Simulation summary

- AgIF4 (space group I4/mcm): r2SCAN+D4 unit cell volume 391.9 Å³, number of formula units Z 4
- ZnMgSe2 (space group Pna21, orthorhombic): r2SCAN+rVV10 unit cell volume 387.8 Å³, number of formula units Z 4
- Ta3Sb (space group Pm-3m, cubic): DFT-LDA unit cell volume (Z = 1) 71.36 Å³
- Tl2PbTe2 (space group R-3m): HSE06+D3 unit cell volume (hexagonal axes) 492.6 Å³, number of formula units Z 3